1. Pt$_{3}$Ag$_{7}$ in Amm2: r²SCAN mean interband ε2 from 800 to 2500 nm 37